Crystal	Space group	Method	Volume-normalised absorption cross-section of a small spherical particle in water over 400–700 nm [μm²/μm³]	Volume-normalised absorption cross-section of a small spherical particle in water over 700–1350 nm [μm²/μm³]
Ca₄CoSn₈	Pmm2	r2SCAN meta-GGA	19	3.9
Zr₃TiIn	Cmcm	r2SCAN meta-GGA	15	4.2
Ba₆In₂O	Fm-3m	r2SCAN meta-GGA	28	9.0
Y₂Pd₄AlGe₃	P-4m2	r2SCAN meta-GGA	25	6.9